Crystal  Symmetry  Case  Method  Result
PbO  P4/nmm  -  G0W0@r2SCAN (with r2SCAN's spin-orbit coupling added)  computed G0W0+SOC direct band gap 3.20 eV; computed direct QP gap minus fundamental QP gap (G_0W_0, SOC included) 0.89 eV
Sc2ZrFe  Cmcm  -  DFT (LDA)  magnetic moment 0.00 μB/atom
RbCaRhH6  R3m  -  DFT-HSE06  computed minimum direct band gap 4.47 eV
rock-salt CNb  Fm-3m  (111) biaxial strain, ε = +1.6%  MEAM (force field)  minimum optical phonon frequency ω_min at the Γ point (imaginary modes negative) 513.4 cm⁻¹